Computed values

* NbVTl$_6$O$_8$ in Amm2: DFT (PBE) unit cell volume (32 atoms) 702.0 Å³
* rock-salt KBr: DFT (LDA) unit cell volume 258.1 Å³, number of atoms in the cell 8, volume per atom 32.27 Å³
* YGa$_3$N$_4$ in R3m: r2SCAN+D3(BJ)-ATM unit cell volume (hexagonal axes, Z = 3) 308.2 Å³
* B2 ScIr in Pm-3m: DFT (r2SCAN) unit-cell volume 33.14 Å³, number of formula units Z 1, volume per atom 16.57 Å³
* BiNaSeTe in P3m1: DFT (PBEsol) volume of the unit cell (4 atoms) 138.5 Å³, volume per atom 34.63 Å³
* ZnCdMnO$_3$ in P$\bar{3}$m1: vdW-DF2 (remark: not the ground state) cell volume (12 atoms) 148.3 Å³
* perovskite NbCaO$_3$: DFT (r2SCAN) unit cell volume 244.5 Å³, number of atoms in the cell 20, volume per atom 12.23 Å³
* VTa3CN3 in P3m1: SevenNet-l3i5 (machine-learned potential) volume of the unit cell 84.38 Å³, number of atoms in the cell 8, volume per atom 10.55 Å³
* Ga$_4$Nb$_2$Zr$_3$ in P6$_3$/mcm: DFT (r2SCAN) volume of the unit cell (18 atoms) 325.6 Å³
* HfSn3Se8 in P1: DFT (PBEsol) unit cell volume (Z = 1) 292.9 Å³
* Tl$_2$Te$_2$Se in Pnma: DFT (r2SCAN) unit-cell volume (20 atoms) 678.8 Å³
* ReBaN$_3$ in Cmcm: MS-PBEl unit-cell volume (20 atoms) 331.5 Å³